At the a dielectric-dependent hybrid+SOC level, the NaTa0.75Nb0.25O3/Ba0.5Pb0.5TiO3 heterojunction on a (001) Ba0.5Pb0.5TiO3 substrate shows a hole barrier from the first layer into the second of -0.959 eV, a computed first layer's gap of 3.760 eV and a computed second layer's gap of 2.553 eV. At the HSE06+SOC level, the In0.25Ga0.75Sb/InAs0.3125Sb0.6875 heterojunction on a (001) In0.3125Al0.6875Sb substrate (remark: a layer has next to no gap) shows a hole barrier from the first layer into the second of 0.072 eV and a computed first layer's gap of 0.197 eV. At the HSE06+SOC level, the ZnSe0.875Te0.125/AlP0.875Sb0.125 heterojunction on a (110) Ge substrate shows a hole barrier from the first layer into the second of -0.268 eV, a computed first layer's gap of 2.082 eV and a computed second layer's gap of 1.684 eV. At the a dielectric-dependent hybrid+SOC level, NaTaO3/KTa0.75Nb0.25O3 on Ba0.5Sr0.5TiO3(001) shows a hole barrier from the first layer into the second of -0.069 eV, a computed first layer's gap of 4.221 eV and a computed second layer's gap of 3.500 eV. According to HSE06+SOC, the GaAs/In0.4375Al0.4375Ga0.125P heterojunction on a (001) GaAs substrate has a hole barrier from the first layer into the second of 0.724 eV, a computed first layer's gap of 1.304 eV and a computed second layer's gap of 2.164 eV. According to a dielectric-dependent hybrid+SOC, the SrZrO3/LaScO3 heterojunction on a (001) LaScO3 substrate has a hole barrier from the first layer into the second of -0.536 eV, a computed first layer's gap of 5.902 eV and a computed second layer's gap of 6.168 eV. According to HSE06+SOC, the In0.4375Al0.5625P/Ge heterojunction on a (110) GaAs substrate has a hole barrier from the first layer into the second of -1.385 eV, a computed first layer's gap of 2.196 eV and a computed second layer's gap of 0.711 eV. According to HSE06+SOC, In0.25Al0.75Sb/Zn0.5Mg0.5Te on Zn0.5Mg0.5Te(110) has a hole barrier from the first layer into the second of 0.965 eV, a computed first layer's gap of 1.379 eV and a computed second layer's gap of 2.411 eV. According to a dielectric-dependent hybrid+SOC, the PbTiO3/K0.5Ag0.5NbO3 heterojunction on a (001) SrTiO3 substrate has a hole barrier from the first layer into the second of 0.665 eV, a computed first layer's gap of 2.410 eV and a computed second layer's gap of 2.588 eV. According to a dielectric-dependent hybrid+SOC, the KNb0.25Sb0.75O3/Y0.5Bi0.5ScO3 heterojunction on a (001) KNb0.25Sb0.75O3 substrate has a hole barrier from the first layer into the second of -1.471 eV, a computed first layer's gap of 3.201 eV and a computed second layer's gap of 4.197 eV. At the HSE06+SOC level, the Al0.375Ga0.625N/Al0.125Ga0.875N heterojunction on a (0001) GaN substrate (remark: this method failed a lab check: barrier for holes) shows a hole barrier from the first layer into the second of -0.109 eV. According to HSE06+SOC, the GaN/Al0.75Ga0.25N heterojunction on a (0001) Al0.625Ga0.375N substrate (remark: this method failed a lab check: barrier for holes) has a hole barrier from the first layer into the second of 0.638 eV. At the a dielectric-dependent hybrid+SOC level, SrSn0.25Ti0.75O3/La0.5Bi0.5Al0.5Ga0.5O3 on SrTiO3(001) shows a hole barrier from the first layer into the second of -0.467 eV, a computed first layer's gap of 3.81 eV and a computed second layer's gap of 4.21 eV. According to a dielectric-dependent hybrid+SOC, the LaSc0.5In0.5O3/Ba0.5Pb0.5ZrO3 heterojunction on a (001) LaSc0.5In0.5O3 substrate has a hole barrier from the first layer into the second of -0.536 eV, a computed first layer's gap of 6.361 eV and a computed second layer's gap of 4.193 eV. According to a dielectric-dependent hybrid+SOC, the PbZrO3/SrSnO3 heterojunction on a (001) PbZrO3 substrate has a hole barrier from the first layer into the second of 1.382 eV, a computed first layer's gap of 3.495 eV and a computed second layer's gap of 3.918 eV. At the HSE06+SOC level, the Hg0.0625Mg0.9375S/Ge heterojunction on a (110) Ge substrate shows a hole barrier from the first layer into the second of -2.915 eV, a computed first layer's gap of 3.793 eV and a computed second layer's gap of 0.716 eV. According to a dielectric-dependent hybrid+SOC, the β-Al0.75In0.25GaO3/β-Al0.5In0.5GaO3 heterojunction on a (010) β-AlIn0.5Ga0.5O3 substrate (remark: this method failed a lab check: barrier for holes) has a hole barrier from the first layer into the second of -0.198 eV. According to a dielectric-dependent hybrid+SOC, the NaTaO3/La0.5Bi0.5AlO3 heterojunction on a (001) NaTaO3 substrate has a hole barrier from the first layer into the second of -0.388 eV, a computed first layer's gap of 4.48 eV and a computed second layer's gap of 4.57 eV. According to HSE06+SOC, Al0.3125Ga0.6875As0.25Sb0.75/In0.9375Ga0.0625As on In0.9375Ga0.0625As(110) has a hole barrier from the first layer into the second of 0.390 eV and a computed second layer's gap of 0.316 eV.